Computed values

We ran r2SCAN, static, by perturbation theory on CsMg6Al5Te14 in P1 and found that its static second-harmonic d coefficient for like polarizations in the most favorable direction is 23.91 pm/V and its powder d_eff in the static limit is 15.31 pm/V.